Q: What does PET-OMAD-S (machine-learned potential) give for BeSn2Te4Zn in P-1?
A: The unit cell volume is 202.1 Å³ and the number of atoms in the cell is 8.

Q: What does DFT-r2SCAN give for AlCoGaY in Cmc2_1?
A: The unit cell volume is 278.0 Å³ and the number of formula units Z is 4.

Task: estimate the vdW-DF-cx result for As2CaK2Mg in P-4m2.
Answer: unit cell volume 178.0 Å³ and number of atoms in the cell 6

Q: What does r²SCAN+rVV10 give for Br5CsSn2 in I4/mcm?
A: The volume of the conventional unit cell (32 atoms) is 1081 Å³.

Task: estimate the MACE-MPA-0 (machine-learned potential) result for S5TeZr in Amm2.
Answer: unit cell volume 447.7 Å³ and number of formula units Z 2

Q: What does SevenNet-0 (machine-learned potential) give for CoHfNiSi2 in I-4m2?
A: The cell volume is 135.2 Å³, the number of formula units Z is 2 and the volume per atom is 13.52 Å³.

Task: estimate the DFT-PBEsol result for CuP4Pd3Sr2 in P-4m2.
Answer: cell volume V 174.7 Å³, number of atoms in the cell 10 and volume per atom 17.47 Å³

Q: What does DFT-r2SCAN give for AlMn4Ti3 in P4/mmm?
A: The volume of the conventional unit cell is 115.7 Å³ and the number of formula units Z is 1.